Simulation summary

Q: What does HSE06+SOC give for conduction-band electrons in hexagonal Ca1 Ga1 Ge1 [P63/mmc, #194]?
A: The thermopower at 600 K for a doping level of 1e+18 cm⁻³ is -32 uV/K, the thermopower at 600 K for a doping level of 1e+19 cm⁻³ is -32 uV/K, the thermopower at 600 K for a doping level of 1e+20 cm⁻³ is -33 uV/K and the thermopower at 600 K for a doping level of 1e+21 cm⁻³ is -34 uV/K.

Q: What does r²SCAN+rVV10 give for face-centered cubic Pd (110) on top of pyroxene-type BiGaO3 (001), coincidence cell 2 (remark: this method failed a lab check: work of separation)?
A: The work of separation per unit area is 1.17 J/m².

Task: estimate the r2SCAN result for BaPdCuSn2 [P4/nmm].
Answer: ⟨q_Bader⟩(Ba) 1.26 e, ⟨q_Bader⟩(Pd) -0.90 e, ⟨q_Bader⟩(Cu) -0.31 e and ⟨q_Bader⟩(Sn) -0.03 e

Task: estimate the r²SCAN and r²SCAN+rVV10 result for monoclinic tellurium disulfide [C2, #5].
Answer: static dielectric constant κ 10.9

Q: What does r2SCAN give for the rhombohedral Ag1 O3 Ru1 (10-14) surface [R-3, #148] (top layer Ag, then RuO, from the bulk band edges)?
A: The E_vac − E_CBM is 5.33 eV.

Q: What does r2SCAN give for orthorhombic Au1 Pb1 Sn1 Sr1 [Amm2, #38] (1 + 1 superlattice)?
A: The atomic volume is 29.2 A^3/atom.

Q: What does LDA give for A15 Cr3Rh [Pm-3n] (-1% biaxial strain in the (001) plane)?
A: The DOS within ~0.2 eV of E_F is 1.613 states/eV per atom.

Task: estimate the r2SCAN result for tetragonal Pd1 Pt1 Rh1 W1 [P4mm, #99].
Answer: minimum tungsten–rhodium bond distance d_min 2.65 angstrom, minimum tungsten–platinum bond distance d_min 2.74 angstrom and Pd–Pd nearest-neighbor distance 2.76 angstrom

Q: What does r2SCAN give for monoclinic Al1 Co2 La2 Mg3 [Cm, #8]?
A: The average atomic basin volume of lanthanum from Bader analysis is 25.7 Å3, the average atomic basin volume of magnesium from Bader analysis is 10.8 Å3, the average atomic basin volume of cobalt from Bader analysis is 32.0 Å3 and the average atomic basin volume of aluminum from Bader analysis is 22.0 Å3.

Q: What does r²SCAN+U give for orthorhombic Cu1 O3 Y1 [Cmme, #67]?
A: The E_form is -2.25 eV atom⁻¹.

Task: estimate the r²SCAN-L result for trigonal As1 Ga3 P2 [P3m1, #156].
Answer: atomic volume 21.1 A^3/atom

Q: What does r²SCAN+rVV10 give for a dilute Cu impurity in alpha-tin(II) oxide (remark: it replaces Sn)?
A: The ΔH_soln (at solute saturation) is 1.82 eV, the relaxation volume ΔV_rel is -2.0 Å³ per solute atom and the impurity magnetic moment is 0.6 μ_B.